At the DD-r²SCANH with spin-orbit coupling level, GaZnAgS₃ (Cm, no. 8) shows a theoretical band gap Eg of 2.33 eV.
According to PBEsol, C40 CrSi₂ has a theoretical band gap Eg of 0.34 eV. Experimentally, it has a band gap of 0.35 eV (C40, thermal gap, resistivity and Hall effect).
According to HSE06, a random alloy of Mg0.633Zn0.367SiAs2 (I-42d) has a theoretical band gap Eg of 1.82 eV.
According to rMS-RPBEl, LiYPtSn (F-43m) has a theoretical band gap Eg of 0.75 eV.
According to r2SCAN, RbLi2F3 (I4/mmm) has a theoretical band gap Eg of 8.24 eV.
According to HSE12, Ga4AsPSb2 (I-4) has a theoretical band gap Eg of 1.58 eV.
According to HSE06, BaNb4O11 (P6322) has a theoretical band gap Eg of 4.14 eV.
According to HSE06, Pb₂MgCaP₄ (P222₁, no. 17) (superlattice with 2/2 periodicity) has a theoretical band gap Eg of 1.20 eV.
At the r²SCAN+rVV10 level, Os₂AgF₁₂ (P1̄, no. 2) shows a theoretical band gap Eg of 0.00 eV.
According to HSE06, BiBa₂GeS₅ (Cmc2₁, no. 36) has a theoretical band gap Eg of 0.00 eV.
At the r2SCAN level, ordered NiGe₀.₅Si₀.₅ (P2₁/m, no. 11) shows a theoretical band gap Eg of 0.00 eV.
According to r2SCAN, Y2Mn5Co12 (R-3m) has a theoretical band gap Eg of 0.00 eV.
At the r2SCAN level, AlPO₄ (P6₂22, no. 180) shows a theoretical band gap Eg of 6.23 eV. Experiment gives AlPO4 (phase not stated) an optical gap of 8.1 eV.
According to r2SCAN, Al₂AgOCl₅ (Pbca, no. 61) has a theoretical band gap Eg of 3.98 eV.
According to HSE06, MoW₂GeC₄ (P3m1, no. 156) (constrained to the W₂MoSiC₄ lattice) has a theoretical band gap Eg of 0.00 eV.
At the HSE06 level, FeAs₂O₆ (P3̄1m, no. 162) shows a theoretical band gap Eg of 2.70 eV.
According to HSE06, AlGa₄BAs₆ (P3m1, no. 156) ((112̄0) in-plane biaxial strain of -2%) has a theoretical band gap Eg of 0.65 eV.
According to HSE06, UBeBaS₄ (P2₁/m, no. 11) has a theoretical band gap Eg of 1.94 eV.
At the GW (G0W0@r²SCAN) level, BaSe₂ (C2/c, no. 15) shows a theoretical band gap Eg of 2.21 eV.
According to DD-r²SCANH with spin-orbit coupling, elpasolite ScNaCs₂F₆ (Fm3̄m, no. 225) has a theoretical band gap Eg of 12.65 eV.
According to PBEsol, Sr4Ni3P (Pmm2) (on the lattice of Sr4Pt3P) has a theoretical band gap Eg of 0.00 eV.
At the r²SCAN+rVV10 level, VAuSe₃ (C2/m, no. 12) shows a theoretical band gap Eg of 0.00 eV.
According to PBEsol, Hg₃CuSe₄ (I4̄2m, no. 121) has a theoretical band gap Eg of 0.00 eV.
At the HSE06 level, PtCu₂Ho₂Ba₃O₁₀ (C2/m, no. 12) (remark: 4f levels left out) shows a theoretical band gap Eg of 3.45 eV.
According to GW (G0W0@r²SCAN), Na3GaP2 (Ibam) has a theoretical band gap Eg of 2.18 eV.
At the HSE06 level, Al₄Hg₂BiAg₂SbTe₆ (Pmm2, no. 25) shows a theoretical band gap Eg of 0.29 eV.
According to HSE06, SnTlEuNa (F4̄3m, no. 216) has a theoretical band gap Eg of 0.05 eV.
According to AM05, In5P4Sb (R3m) has a theoretical band gap Eg of 0.00 eV.
According to HSE06, OsAg₂Br₆ (R3̄, no. 148) has a theoretical band gap Eg of 1.17 eV.
According to HSE06, ScZnGa5 (P4/mmm) (on the lattice of YZnGa5) has a theoretical band gap Eg of 0.00 eV.
According to PBEsol, rhombohedral LaOF has a theoretical band gap Eg of 4.15 eV.
According to HSE06, Gd₄Po₃S₄ (C2/m, no. 12) has a theoretical band gap Eg of 1.65 eV.